GGA-PBEsol gives rhombohedral MgZn$_{4}$Se$_{5}$ (R$\bar{3}$m) a unit cell volume (hexagonal axes, 30 atoms) of 560.9 Å³ and a volume per atom of 18.70 Å³.

GGA-PBE gives hexagonal Mn$_{2}$Mo$_{3}$O$_{8}$ (P6$_{3}$mc) a unit cell volume of 301.1 Å³ and a number of atoms in the cell of 26.